Calculated properties

[r2SCAN+U] Ac6PuO12 (R-3): plutonium site moment = 2.22 μ_B